Simulation summary

Calculations on Sm2Al3Ge4 in Cmce with r2SCAN yield an elastic stiffness constant C11 of 106 GPa, an elastic stiffness constant C12 of 53.2 GPa, an elastic stiffness constant C13 of 61.6 GPa, an elastic stiffness constant C22 of 156 GPa, an elastic stiffness constant C23 of 56.6 GPa and an elastic stiffness constant C33 of 130 GPa.

Calculations on Ba4PdCu in P2/m with r2SCAN+rVV10 yield an elastic stiffness constant C11 of 15.6 GPa, an elastic stiffness constant C12 of 9.1 GPa, an elastic stiffness constant C13 of 7.9 GPa, an elastic stiffness constant C22 of 25.0 GPa, an elastic stiffness constant C23 of 8.7 GPa and an elastic stiffness constant C33 of 25.1 GPa.

Calculations on olivine-type LiScSiO4 with r2SCAN yield an elastic stiffness constant C44 of 56.8 GPa, an elastic stiffness constant C55 of 67.9 GPa and an elastic stiffness constant C66 of 70.5 GPa.

With r2SCAN, we obtain for VRu3P2 in Pmc21 an elastic stiffness constant C11 of 390 GPa, an elastic stiffness constant C12 of 173 GPa, an elastic stiffness constant C13 of 151 GPa, an elastic stiffness constant C22 of 477 GPa, an elastic stiffness constant C23 of 184 GPa and an elastic stiffness constant C33 of 330 GPa.

Calculations on ZnGa2Al4 in R-3m with r2SCAN yield an elastic stiffness constant C11 of 110 GPa, an elastic stiffness constant C12 of 63.4 GPa, an elastic stiffness constant C13 of 67.9 GPa, an elastic stiffness constant C33 of 111 GPa, an elastic stiffness constant C44 of 20.3 GPa and an elastic stiffness constant C14 of -1.6 GPa.

Calculations on V6CrNi in Cmmm with r2SCAN yield an elastic stiffness constant C44 of 101 GPa, an elastic stiffness constant C55 of 44.7 GPa and an elastic stiffness constant C66 of 36.8 GPa.

Calculations on La3PtIn in C2/m with r2SCAN yield an elastic stiffness constant C11 of 58.2 GPa, an elastic stiffness constant C12 of 13.0 GPa, an elastic stiffness constant C13 of 24.5 GPa, an elastic stiffness constant C22 of 82.0 GPa, an elastic stiffness constant C23 of 33.0 GPa and an elastic stiffness constant C33 of 61.1 GPa.

Calculations on SrPtAl2 in Cmcm with r2SCAN yield an elastic stiffness constant C11 of 158 GPa, an elastic stiffness constant C12 of 28.5 GPa, an elastic stiffness constant C13 of 56.6 GPa, an elastic stiffness constant C22 of 85.3 GPa, an elastic stiffness constant C23 of 36.0 GPa and an elastic stiffness constant C33 of 126 GPa.

Calculations on LiSr3IrO6 in C2/c with r2SCAN yield an elastic stiffness constant C11 of 164 GPa, an elastic stiffness constant C12 of 66.7 GPa, an elastic stiffness constant C13 of 72.0 GPa, an elastic stiffness constant C22 of 189 GPa, an elastic stiffness constant C23 of 74.9 GPa and an elastic stiffness constant C33 of 174 GPa.

Calculations on Ti10Sn3Sb3 in P-62m with r2SCAN yield an elastic stiffness constant C11 of 192 GPa, an elastic stiffness constant C12 of 106 GPa, an elastic stiffness constant C13 of 53.5 GPa, an elastic stiffness constant C33 of 223 GPa and an elastic stiffness constant C44 of 28.5 GPa.

With r2SCAN, we obtain for CuGe12Si16P3 in P1 an elastic stiffness constant C11 of 176 GPa, an elastic stiffness constant C12 of 37.1 GPa, an elastic stiffness constant C13 of 45.1 GPa, an elastic stiffness constant C22 of 182 GPa, an elastic stiffness constant C23 of 37.9 GPa and an elastic stiffness constant C33 of 174 GPa.

Calculations on Mg3Al2Se6 in R3 with r2SCAN+rVV10 yield an elastic stiffness constant C15 of 0.2 GPa.

Calculations on La4PdGa3 in Pmm2 with r2SCAN yield an elastic stiffness constant C44 of 10.9 GPa, an elastic stiffness constant C55 of 12.3 GPa and an elastic stiffness constant C66 of 33.5 GPa.

Calculations on Y4AgSeS2 in P2/m with r2SCAN yield an elastic stiffness constant C11 of 126 GPa, an elastic stiffness constant C12 of 46.2 GPa, an elastic stiffness constant C13 of 68.6 GPa, an elastic stiffness constant C22 of 135 GPa, an elastic stiffness constant C23 of 70.2 GPa and an elastic stiffness constant C33 of 105 GPa.

Calculations on Zr3TiMn8 in P1 with r2SCAN yield an elastic stiffness constant C44 of 66.5 GPa, an elastic stiffness constant C55 of 71.9 GPa, an elastic stiffness constant C66 of 76.4 GPa, an elastic stiffness constant C14 of -2.8 GPa, an elastic stiffness constant C15 of 1.0 GPa and an elastic stiffness constant C16 of 0.5 GPa.

Calculations on Sr2MgZn3Ge4 in P-4m2 with r2SCAN yield an elastic stiffness constant C11 of 103 GPa, an elastic stiffness constant C12 of 46.1 GPa, an elastic stiffness constant C13 of 31.7 GPa, an elastic stiffness constant C33 of 127 GPa, an elastic stiffness constant C44 of 45.1 GPa and an elastic stiffness constant C66 of 35.5 GPa.

With r2SCAN, we obtain for Y2IrGeSi in C2/m an elastic stiffness constant C44 of 76.3 GPa, an elastic stiffness constant C55 of 61.9 GPa, an elastic stiffness constant C66 of 86.8 GPa, an elastic stiffness constant C15 of -6.7 GPa, an elastic stiffness constant C25 of -0.3 GPa and an elastic stiffness constant C35 of 9.4 GPa.

Calculations on Ti3RhIr2 in Cmmm with r2SCAN yield an elastic stiffness constant C44 of 69.8 GPa, an elastic stiffness constant C55 of 69.4 GPa and an elastic stiffness constant C66 of 120 GPa.

With r2SCAN, we obtain for La5Ga4 in C2/m an elastic stiffness constant C11 of 70.0 GPa, an elastic stiffness constant C12 of 36.0 GPa, an elastic stiffness constant C13 of 26.7 GPa, an elastic stiffness constant C22 of 85.2 GPa, an elastic stiffness constant C23 of 33.1 GPa and an elastic stiffness constant C33 of 81.1 GPa.

With r2SCAN, we obtain for Cu2GeSeS2 in Imm2 an elastic stiffness constant C44 of 48.3 GPa, an elastic stiffness constant C55 of 43.7 GPa and an elastic stiffness constant C66 of 21.5 GPa.

With r2SCAN+rVV10, we obtain for TiNb2S6 in C2/m an elastic stiffness constant C46 of 24.2 GPa.

With r2SCAN, we obtain for Ca2CuFeO3S in P4/nmm an elastic stiffness constant C11 of 187 GPa, an elastic stiffness constant C12 of 93.1 GPa, an elastic stiffness constant C13 of 69.5 GPa, an elastic stiffness constant C33 of 154 GPa, an elastic stiffness constant C44 of 52.9 GPa and an elastic stiffness constant C66 of 69.5 GPa.

Calculations on Ba3Ir in P63/mcm with r2SCAN+rVV10 yield an elastic stiffness constant C11 of 17.2 GPa, an elastic stiffness constant C12 of 4.9 GPa, an elastic stiffness constant C13 of 3.1 GPa, an elastic stiffness constant C33 of 30.1 GPa and an elastic stiffness constant C44 of 2.9 GPa.

With r2SCAN, we obtain for barium sulfate (BaSO4) in P21/c an elastic stiffness constant C11 of 129 GPa, an elastic stiffness constant C12 of 33.0 GPa, an elastic stiffness constant C13 of 30.8 GPa, an elastic stiffness constant C22 of 104 GPa, an elastic stiffness constant C23 of 36.3 GPa and an elastic stiffness constant C33 of 96.2 GPa.